Computed values

Task: estimate the r2SCAN+rVV10 result for InPt2K2 [Immm].
Answer: volume of the unit cell (10 atoms) 258.9 Å³